| Compound | Method | Interface energy [J/m²] |
|---|---|---|
| O-terminated diamond(001)/ZrPt3 interface | r2SCAN meta-GGA | -2.46 |